Within r2SCAN+rVV10, AlPSe$_3$S(1 $\bar{1}$ 1) surface (P1) (outermost layer half a layer of Se, subsurface AlP, from the bulk band edges) is found to have a CBM depth below vacuum of 5.42 eV.

BaZn(CN$_2$)$_2$(1 0 0) surface (Pbca) (outermost layer Zn, subsurface N, from the bulk band edges) was studied in HSE06, where its CBM depth below vacuum equals 0.68 eV.